tetragonal PdMn₂Sc₃ [P4/mmm, No. 123] by GGA-PBEsol => total magnetic moment per atom 0.55 μB/atom